Ga2AlPAs2 (I-4m2, no. 119) was studied in GGA-PBEsol, where its compression modulus equals 75 GPa. Tl2HgSnSe4 (I-42m, no. 121) was studied in r²SCAN, where its ρ_calc equals 7.47 g/cm3, its formation energy ΔEcp relative to the most competing phases equals -9 meV atom⁻¹ and its crystal binding energy relative to isolated atoms equals 2.69 eV atom⁻¹. Experiment gives Tl2HgSnSe4 (I-42m) a density of 7.7871 g/cm³ (tetragonal, X-ray density). Within PBEsol, quasi-harmonic to first order, Nb2MoSi2 (P4/mbm) is found to have a PBEsol coefficient of linear thermal expansion (CLTE) at 300 K, averaged over the three axes of 6.9 10⁻⁶/K, an average αL (PBEsol, 300–1000 K) of 7.6 10⁻⁶/K and a mode-averaged Grüneisen parameter at 300 K calculated with the PBEsol functional of 1.82. La2CoSnO6 (P2_1/c, no. 14) was studied in GGA-PBE, where its ρ_calc equals 6.83 g/cm3, its formation energy ΔEcp relative to the most competing phases equals 92 meV atom⁻¹ and its crystal binding energy relative to isolated atoms equals 5.88 eV atom⁻¹. rock-salt ScP (Fm-3m) was studied in GGA-PBEsol, where its ρ_calc equals 3.487 g/cm3, its average nearest-neighbor distance equals 2.625 angstrom, its lattice constant a equals 5.249 angstrom and its average of the 6 shortest interatomic distances from the P site equals 2.625 angstrom. As measured, ScP (Fm-3m) has a density of 3.365 g/cm³ (NaCl type, powder, x-ray density) and a = 5.312 Å (NaCl type). Within PW91, Sr4Al6O13 (I-43m, no. 217) (remark: doubtful: it includes the strain energy of another functional's geometry) is found to have a formation energy of -3.05 eV atom⁻¹. ordered W0.5Mo0.5 (Cmmm, no. 65) was studied in GGA-PBEsol, where its electronic DOS in a window of about ±0.4 eV centered on the Fermi energy equals 0.577 states/eV per atom. Within r²SCAN, TiOsPt2 (P4/mmm, no. 123) is found to have a compression modulus of 289 GPa. Within r²SCAN, LaY6Ni (P-3m1, no. 164) is found to have a mean atomic volume of 31.4 Å^3/atom. Within r²SCAN, Y2Pt3Zn (Pmc2_1, no. 26) is found to have a mean atomic volume of 19.5 Å^3/atom. Sc3Ni2CuGa3 (P-62m, no. 189) was studied in r²SCAN, where its ρ_calc equals 6.23 g/cm3, its crystal binding energy relative to isolated atoms equals 4.38 eV atom⁻¹ and its density of states at the Fermi energy equals 0.45 per eV per atom. Within r²SCAN, Zr2CuH2 (I4/mmm) is found to have a net magnetization of 0.00 Bohr magnetons per atom. TiNiGe half-Heusler was studied in PET-OMAD-S (machine-learned potential) (remark: without LO-TO splitting), where its top zone-centre optical mode equals 286 cm^-1. Within r²SCAN, Bi2Be2O5 (C2/c, no. 15) is found to have a ρ_calc of 8.15 g/cm3, a formation energy ΔEcp relative to the most competing phases of 100 meV atom⁻¹ and a crystal binding energy relative to isolated atoms of 4.87 eV atom⁻¹. Within r²SCAN, NbON (niobium(V) oxynitride) (C2/m, no. 12) is found to have a ρ_calc of 5.03 g/cm3, a formation energy ΔEcp relative to the most competing phases of 58 meV atom⁻¹ and a crystal binding energy relative to isolated atoms of 6.62 eV atom⁻¹. K2CaMgF6 (Fm-3m, no. 225) was studied in r²SCAN, where its calculated band gap equals 7.69 eV. Within r²SCAN, pentlandite-type Co8RuS8 is found to have a max. atomic moment of 0.63 μ_B, a saturation magnetization of 0.00 T, an absolute value of the spin polarization at EF of 0.0 % and an energy of the lowest non-ferromagnetic order relative to the ferromagnetic state of -9 meV per magnetic atom. Within GGA-PBEsol, BaMg2Sb2 (P-3m1, no. 164) (remark: without LO-TO splitting) is found to have a top zone-centre optical mode of 237 cm^-1. Within r2SCAN+rVV10, LiMnSb (P4/nmm, no. 129) is found to have a calculated band gap of 0.00 eV. ScPoBr (Pmmn, no. 59) was studied in r2SCAN+D4, where its ρ_calc equals 5.76 g/cm3. Heusler Co2NbAl (Fm-3m, no. 225) (double counting: fixed, kelvin: 600) was studied in PBEsol+DMFT at 600 K with a fixed double counting, paramagnetic, where its paramagnetic DMFT band gap equals 0.0 eV, its DFT+DMFT mass enhancement factor equals 2.1, its DMFT Sommerfeld coefficient per mole of formula units equals 27.5 mJ/(mol K²), its largest persistent on-site moment along one axis in the paramagnetic DMFT solution equals 0.6 μ_B and its largest DMFT instantaneous local moment m_inst along the spin quantisation axis equals 1.70 μ_B. cubic titanium(IV) carbide (+1.6% biaxial strain in the (110) plane, other dimensions held) was studied in MEAM (force field), where its frequency of the lowest Γ-point optical mode (negative values denote imaginary frequencies) equals 685.1 cm^-1. BaGeH (Cmcm) (species: H2) was studied in r2SCAN+rVV10, where its H2 release energy equals 0.90 eV per molecule and its relative mass loss Δm/m0 for the first H2 release step equals 0.24 %. Within r2SCAN+rVV10, Tl3NbS4 (I-43m, no. 217) is found to have a formation energy of -0.77 eV atom⁻¹.